| formula | symmetry | method | result |
|---|---|---|---|
| ScPtPdCd intermetallic | I-4m2, #119 | MACE-MPA-0 (machine-learned potential) | cell volume V 140.2 Å³; number of atoms in the cell 8; volume per atom 17.53 Å³ |
| ZrVGe (zirconium vanadium germanide) | I4/mmm, #139 | r2SCAN+rVV10 | unit-cell volume (12 atoms) 203.6 Å³ |
| Ta4Nb3 intermetallic | I4/mmm, #139 | r2SCAN | unit cell volume 252.6 Å³; number of formula units Z 2 |
| O2Si | F-43m, #216 | PBE | cell volume 1471 Å³; number of formula units Z 20; volume per atom 24.52 Å³ |
| LiZnP (lithium zinc phosphide) | F-43m, #216 | optB88-vdW | unit-cell volume (12 atoms) 189.8 Å³ |
| CdMg2S2Se | Imm2 | r2SCAN+D4 | unit-cell volume 292.5 Å³; number of formula units Z 2; volume per atom 24.37 Å³ |
| AgNiSn2 intermetallic | P-3m1, #164 | PBE | conventional cell volume 81.79 Å³; number of atoms in the cell 4; volume per atom 20.45 Å³ |
| Ta2Co2Ag | P4/mbm | LDA | volume of the conventional unit cell (10 atoms) 140.1 Å³ |
| inverse trirutile O6V2W | - | r2SCAN | conventional cell volume 189.4 Å³; number of formula units Z 2; volume per atom 10.52 Å³ |
| ordered In0.75Ga0.25S | Cm, #8 | PET-OMAD-S+D3(BJ) (machine-learned potential) | unit cell volume (16 atoms) 375.0 Å³; volume per atom 23.44 Å³ |
| PdS2SiTe | C2/m, #12 | rev-vdW-DF2 | unit cell volume 468.3 Å³; number of atoms in the cell 20 |
| TbIrIn intermetallic | P-62m, #189 | r2SCAN | unit cell volume 191.3 Å³; number of formula units Z 3; volume per atom 21.26 Å³ |
| CuNi2Sn intermetallic | P4/mmm, #123 | vdW-DF2 | unit cell volume (Z = 1) 58.96 Å³ |
| rocksalt NZr | Fm-3m, #225 | r2SCAN-L | cell volume (Z = 4) 96.56 Å³ |
| AgCuF6 (silver copper fluoride) | R-3, #148 | PBEsol | volume of the unit cell (hexagonal axes, Z = 3) 322.1 Å³ |
| Ag2AuCu5 intermetallic | Immm, #71 | PBEsol | volume of the conventional unit cell 430.3 Å³; number of atoms in the cell 32; volume per atom 13.45 Å³ |